Simulation summary

At the HSE level, Co3 O8 Rb8 (C2/m) shows a calculated energy gap of 3.08 eV.